Computed values

Task: estimate the r²SCAN result for D03-type vanadium-gallium.
Answer: electron effective mass 0.36 mₑ

Q: What does r2SCAN+rVV10 give for CsC₄O₃SF₉ (space group P2₁)?
A: The magnitude of e²qQ/h at the S site is 3.84 MHz and the S NQR frequency ν_NQR (highest line) is 1.92 MHz.

Task: estimate the HSE06 result for C16H12FeN6S4 (space group P21/c).
Answer: calculated VBM–CBM gap 0.59 eV

Task: estimate the r2SCAN with the gap of HSE06, with independent particles result for BaBi2O6 (space group P-31m).
Answer: k (film, λ = 532 nm) 0.00 and index of refraction of the film at 532 nm 2.06

Q: What does r2SCAN with spin–orbit coupling give for CdSnAsP (space group R3m) (remark: The undoped crystal's own electrons and holes change the coefficient by 10 μV/K or more up to 10²⁰ per cm³ at 300 K, up to 10²⁰ at 600 K and up to 10²⁰ at 900 K, and the second set's often at heavier doping and lower temperature too. Those values, of which some even have their sign reversed, hang on the overlap, and on giving electrons and holes the same relaxation time. r2SCAN can close a real gap. HSE06 gives these bands a gap of 0.05 eV)?
A: The undoped electrical conductivity over relaxation time along the a axis at 300 K is 4.7 ×10¹⁸ per Ω m s, the undoped electrical conductivity over relaxation time along the a axis at 600 K is 10 ×10¹⁸ per Ω m s, the undoped electrical conductivity over relaxation time along the a axis at 900 K is 18 ×10¹⁸ per Ω m s, the intrinsic c-axis conductivity per unit relaxation time (σc/τ) at T = 300 K is 1.5 ×10¹⁸ per Ω m s, the intrinsic c-axis conductivity per unit relaxation time (σc/τ) at T = 600 K is 2.9 ×10¹⁸ per Ω m s and the intrinsic c-axis conductivity per unit relaxation time (σc/τ) at T = 900 K is 5.2 ×10¹⁸ per Ω m s.

Task: estimate the r²SCAN result for La2Ir3AgGe4 (space group P-4m2) (remark: metallic, and in good metals electrons carry most of the heat).
Answer: B/G 3.68, longitudinal acoustic velocity 4.22 km/s, transverse speed of sound 1.88 km/s, average elastic wave velocity vm 2.13 km/s, characteristic Debye temperature Θ 236 K and minimum lattice thermal conductivity 0.62 W/(m·K)

Task: estimate the HSE06 result for As on Ga's site in Ga7AlAs8 (space group F-43m) (site 4a at 0 0 0) (remark: further charges may be stable).
Answer: (2+/+) charge transition level above the VBM 0.52 eV, (2+/+) charge transition level below the CBM 0.94 eV, (+/0) charge transition level above the VBM 0.92 eV and donor ionization energy (+/0) 0.54 eV

Task: estimate the r2SCAN+rVV10 shifted to the HSE06 gap result for CuUI₆ (space group C2).
Answer: calculated E_onset − Eg 0.01 eV, direct absorption edge (α = 10 μm⁻¹) 1.42 eV, direct optical absorption coefficient α at λ = 589 nm 12 per μm and limiting efficiency of a 0.5-micrometre-thick solar cell based on the direct absorption spectrum 31.7 %

Q: What does r²SCAN give for Zr₄PtCu (space group Cmmm)?
A: The DOS at EF is 0.77 per eV per atom.

Q: What does r²SCAN give for HfTi₂In (space group P4/mmm)?
A: The formation energy from the elements is -0.16 eV per atom.

Q: What does r2SCAN+rVV10 give for CdAlBiTe (space group R3m) (T = 600 K)?
A: The cubic-to-harmonic force ratio in percent at classical thermal displacements is 29, the percent of heat-carrying phonon scattering due to four-phonon processes is 39 and the tunnelling contribution as a percentage of thermal conductivity is 2.

Task: estimate the r²SCAN result for a dilute Po impurity in fluorite-type cobalt disilicide.
Answer: Po solution energy E_sol 3.55 eV, Po solution enthalpy at saturation 3.55 eV, change in crystal volume on incorporating a single polonium impurity 15.7 Å3 and binding energy between a vacancy and a solute Po atom 1.14 eV